Calculated properties

We ran r2SCAN on Ba$_5$SrS$_4$O$_2$ [C2/m] and found that its cell volume is 679.5 Å³ and its number of atoms in the cell is 24.
We ran optB86b-vdW on rock-salt thulium arsenide and found that its conventional cell volume (8 atoms) is 184.7 Å³ and its volume per atom is 23.09 Å³.
We ran HSE06 on V$_3$MoN$_2$ [P3m1] and found that its unit-cell volume (Z = 1) is 64.13 Å³.
We ran r2SCAN on Ta$_6$NbMo$_2$ [C2/m] and found that its cell volume V is 314.5 Å³ and its number of atoms in the cell is 18.
We ran rev-vdW-DF2 on La4Sn3PbO4 [I4mm] and found that its volume of the conventional unit cell (24 atoms) is 561.7 Å³.
When ordered CdSe$_{0.75}$S$_{0.25}$ [P$\bar{4}$3m] is calculated with Stillinger-Weber (force field), the volume of the unit cell is 215.6 Å³ and the number of atoms in the cell is 8.
We ran r2SCAN+rVV10 on Co2B [I4/mcm] and found that its volume of the unit cell (Z = 4) is 102.5 Å³.
We ran r2SCAN+rVV10 on chalcostibite copper antimony disulfide and found that its cell volume is 337.3 Å³ and its number of atoms in the cell is 16.
When Au$_2$SbAsTe$_2$ [Cc] is calculated with r2SCAN+rVV10, the conventional cell volume is 629.8 Å³ and the number of atoms in the cell is 24.
We ran r2SCAN on Ba$_2$Mn$_2$SbPF$_2$ [P4mm] and found that its cell volume V is 181.3 Å³ and its number of atoms in the cell is 8.
We ran PBE on Ba$_4$BiSb [Cmcm] and found that its unit cell volume is 1092 Å³ and its number of atoms in the cell is 24.
We ran r2SCAN on half-Heusler ScPtSb and found that its volume of the conventional unit cell (12 atoms) is 256.8 Å³ and its volume per atom is 21.40 Å³.